1. BiSn<sub>3</sub>Te<sub>4</sub> (R-3m): r²SCAN+rVV10 ρ × λ (worst axis) 31.2 ×10⁻¹⁶ Ω m²
2. Hf<sub>3</sub>CuAl<sub>3</sub>Ge<sub>2</sub> (P-62m): r2SCAN meta-GGA ρ × λ (worst axis) 75.1 ×10⁻¹⁶ Ω m²
3. Pd2PtAu9 (P4/mmm): r2SCAN meta-GGA ρ × λ (worst axis) 11.3 ×10⁻¹⁶ Ω m²
4. BaMg<sub>2</sub>Sn<sub>2</sub> (P4/nmm): r2SCAN meta-GGA ρ × λ (worst axis) 533 ×10⁻¹⁶ Ω m²
5. La2Au3Si3 (Pmmn): r2SCAN meta-GGA ρ × λ (worst axis) 46.0 ×10⁻¹⁶ Ω m²
6. Ag<sub>3</sub>MnI<sub>2</sub>F<sub>6</sub> (C2/m): r²SCAN+U ρ × λ (worst axis) 108 ×10⁻¹⁶ Ω m², current spin polarisation P 14 %
7. Zr<sub>2</sub>SiAsSe<sub>2</sub> (P-4m2): r²SCAN+rVV10 ρ × λ (worst axis) 65.0 ×10⁻¹⁶ Ω m²
8. Ti6PdAs2 (P-62m): r2SCAN meta-GGA ρ × λ (worst axis) 29.8 ×10⁻¹⁶ Ω m²
9. Pt<sub>8</sub>Ga<sub>2</sub>As (P4/mmm): r2SCAN meta-GGA ρ × λ (worst axis) 24.1 ×10⁻¹⁶ Ω m²
10. Ca<sub>2</sub>ScZrBi<sub>4</sub> (P2/m): r²SCAN+rVV10 ρ × λ (worst axis) 71.8 ×10⁻¹⁶ Ω m²
11. CeNi<sub>2</sub>Si<sub>2</sub> (I4/mmm): r2SCAN meta-GGA ρ × λ (worst axis) 17.1 ×10⁻¹⁶ Ω m², current spin polarisation P -50 %
12. V5Ru6As (Immm): r2SCAN meta-GGA ρ × λ (worst axis) 38.7 ×10⁻¹⁶ Ω m²